Compound & Space group & Functional & Remark & Pugh ratio (K/G) & Longitudinal sound velocity [km s⁻¹] & Sound velocity vT (shear mode) [km s⁻¹] & Debye sound velocity vD [km s⁻¹] & Debye temperature θD [K] & Theoretical minimum κL [W/(m K)] \\
\hline
Ti4RuIr3 & Fmmm & r2SCAN meta-GGA & metallic, and in good metals electrons carry most of the heat & 2.66 & 5.41 & 2.71 & 3.04 & 369 & 1.0 \\